We ran r2SCAN meta-GGA on hexagonal Zr6PdSb2 [P-62m] and found that its E_form is -0.68 eV per atom.

When free carriers (electrons) in orthorhombic SrLaAuS3 [Cmcm] is calculated with r2SCAN+SOC, the peak relaxation-time-normalized power factor at 300 K is 5.0 ×10¹⁰ W/(m K² s), the peak relaxation-time-normalized power factor at 600 K is 15 ×10¹⁰ W/(m K² s) and the peak relaxation-time-normalized power factor at 900 K is 27 ×10¹⁰ W/(m K² s).

We ran r2SCAN meta-GGA on Nb4CoSi [P4/mcc] and found that its bulk elastic modulus is 200 GPa.

We ran r2SCAN+rVV10 on the baddeleyite-type HfO2(001)/RuAl(110) interface and found that its interlayer distance at the interface is 1.56 Å.

When a-La0.5Bi0.39Hf0.11O1.555 is calculated with r2SCAN+rVV10 (remark: a learned potential made the glass), the mass density (ρ) is 7.39 g/cm3.

We ran Boltzmann equation in r2SCAN on Mg2SeS [P-4m2] (temperature: 300, grain: 1) and found that its BTE-calculated mean phonon thermal conductivity κph at 300 K using the r²SCAN functional is 20.40 W m⁻¹ K⁻¹, its 300 K lattice thermal conductivity (LTC) in the lowest-κ direction from r2SCAN Boltzmann transport calculations is 17.12 W m⁻¹ K⁻¹, its max/min LTC anisotropy at 300 K (DFT-r2SCAN + BTE) is 1.29, its r2SCAN Boltzmann-equation mean phonon linewidth relative to frequency at 300 K is 0.71 %, its coherence fraction κC/(κP + κC) at 300 K from r2SCAN BTE calculations is 0.32 % and its average lattice thermal conductivity at 300 K for a grain size of 1 nm (BTE, r2SCAN) is 0.712 W m⁻¹ K⁻¹.

When CoNi4Al5 [P3m1] (at 2 GPa) is calculated with DFT (PBEsol), the total magnetic moment per atom is 0.11 μ_B/atom.

When rhombohedral Hf4N3 [R-3m] is calculated with r2SCAN with the coupling to phonons, the γ (r2SCAN) is 7.35 mJ/(mol K²).

We ran r2SCAN meta-GGA on a Ni dopant on a Mn site (Ni(Mn)) in tetragonal V3Mn2Fe [P4/mmm] (on 1 of 8 sublattice sites) (remark: doubtful: the average over energy may be far from the value at the Fermi level itself, and can even change the other way) and found that its N(E) within ~0.4 eV of EF is 0.605 states/eV per atom.

When triclinic C9H11AlO2Se [P-1] is calculated with r2SCAN+rVV10, the me* (9° from [1−10]) is 2.1 m_e, the me* (3° from [110]) is 2.3 m_e and the conduction-band effective mass at 3° from the normal to the (001) plane is 18 m_e.

We ran r2SCAN meta-GGA on a neutral N antisite on the As site (N(As)) (next to 3 Al and 1 In) in monoclinic InAl2N2As [Cm] (cell size N_atoms = 36) and found that its average outward displacement of the defect's nearest neighbors is -0.340 Å and its maximum host-atom displacement is 0.413 Å.

We ran SevenNet-l3i5+D3(BJ) (machine-learned potential) on La3NOS2 [C2/m] (+1.5% shear strain between [100] and [010]) and found that its strain energy Es is 0.501 meV atom⁻¹ and its tangential stress is 0.493 GPa.

When tetragonal BePbZnCdS4 [I-4] is calculated with SCAN, the electron effective mass is 0.51 m_e.

We ran r2SCAN+rVV10 on hexagonal Rb2Mo3As3 [P-6m2] and found that its density of states at the Fermi level is 0.35 per eV per atom.

We ran r2SCAN meta-GGA on RuAsTe [P21/c] (at 300 K) and found that its lattice thermal conductivity (κl) along [100] is 21 W m⁻¹ K⁻¹, its κL along b is 23 W m⁻¹ K⁻¹ and its c-axis phonon thermal conductivity kph is 24 W m⁻¹ K⁻¹.

When triclinic Cr4Al11 [P-1] is calculated with r2SCAN meta-GGA, the nearest-neighbour Cr–Al distance is 2.48 Å.

When a monoclinic Ga2AlBAs4(0 1 0) slab [Cm] (slab thickness = 9.6 Å) is calculated with DFT-LDA, the surface ionisation energy is 5.08 eV.

When a-Ga0.25Ge0.14Se0.61 is calculated with r2SCAN+rVV10 (remark: a learned potential made the glass), the harmonic specific heat at 100 K is 0.221 kJ/(kg K), the harmonic specific heat at 150 K is 0.268 kJ/(kg K), the harmonic specific heat at 200 K is 0.291 kJ/(kg K), the harmonic specific heat at 250 K is 0.304 kJ/(kg K), the harmonic specific heat at 300 K is 0.311 kJ/(kg K) and the harmonic specific heat at 400 K is 0.319 kJ/(kg K).

We ran DFT (PBEsol) on tetragonal Rb4TeHI [I4mm] and found that its elastic Debye temperature θD is 131.8 K.

We ran r2SCAN meta-GGA on cubic RbSm3F10 [Fm-3m] and found that its E_form is -4.28 eV per atom.

We ran r2SCAN meta-GGA on a tetragonal Cu2ZnSnSe4(1 1 0) slab [I-42m] (terminated by ZnSnSe2 over Cu2Se2) and found that its vacuum work function is 5.32 eV.

We ran r2SCAN+SOC on LaCoRu2B2 [Cmmm] and found that its Co orbital moment for magnetization along the c axis is 0.032 μ_B.

When triclinic AuSeO3 [P-1] (T = 300 K) is calculated with r2SCAN+rVV10, the a-axis lattice thermal conductivity of a single 100 nm grain is 3.8 W m⁻¹ K⁻¹, the b-axis lattice thermal conductivity of a single 100 nm grain is 1.3 W m⁻¹ K⁻¹ and the intragrain lattice thermal conductivity along c for a grain size of 100 nm is 2.7 W m⁻¹ K⁻¹.

We ran GW (G₀W₀@r2SCAN) on layered alpha-LiAlO2 and found that its calculated band gap is 10.10 eV.

When orthorhombic Mg2LaPd [Cmcm] is calculated with DFT (PBEsol), the E_form is -0.51 eV per atom.

We ran r2SCAN+rVV10 on Pbcn Rh2O3(100) on R-3c Ga2O3(01-12) and found that its interfacial work of separation is 3.58 J/m2, its smallest cross-interface atomic separation is 1.95 Å and its interface dipole potential step ΔV is -0.380 eV.

When La2CuRhO6 [P21/c] is calculated with r2SCAN meta-GGA, the total magnetic moment per atom is 0.20 μ_B/atom.

When WTc2O6 [P42/mnm] is calculated with r2SCAN+U, the calculated density is 7.79 g/cm3 and the energy above the convex hull of competing phases is 22 meV atom⁻¹.

We ran r2SCAN meta-GGA on CeNi9In2 [P4/mbm] and found that its shear modulus G is 69.5 GPa, its elastic modulus is 182 GPa, its Poisson's ratio is 0.31, its calculated density is 9.22 g/cm3, its bulk modulus (K) is 157 GPa and its universal anisotropy index A^U is 0.18.

We ran EAM (force field) on rhombohedral W2CoAl3 [R-3m] (+3% biaxial strain parallel to (0001)) (remark: doubtful: it relaxed to a cell whose proportions differ from the given one's by over 8%) and found that its atomic volume is 15.8 Å^3/atom.

When rhombohedral SrCa2Cu2Ge2 [R-3m] is calculated with r2SCAN meta-GGA, the abs(CQ) for Ca is 2.46 MHz, the highest-frequency Ca NQR line is 0.528 MHz, the Vzz at the Cu nucleus is 8.35 ×10²¹ V/m², the Cu quadrupolar asymmetry parameter ηQ is 0.00, the abs(CQ) for Cu is 44.4 MHz and the highest-frequency Cu NQR line is 22.2 MHz.

We ran r2SCAN+SOC on electrons in Hg4TeS3 [Pmn21] (remark: The undoped crystal's own electrons and holes change the coefficient by 10 μV/K or more up to 10¹⁸ per cm³ at 300 K, up to 10¹⁹ at 600 K and up to 10¹⁹ at 900 K, and the second set's often at heavier doping and lower temperature too. Those values hang on the gap, and on giving electrons and holes the same relaxation time. r2SCAN usually makes a gap too narrow) and found that its peak relaxation-time-normalized power factor at 300 K is 0.68 ×10¹⁰ W/(m K² s), its peak relaxation-time-normalized power factor at 600 K is 2.0 ×10¹⁰ W/(m K² s) and its peak relaxation-time-normalized power factor at 900 K is 4.2 ×10¹⁰ W/(m K² s).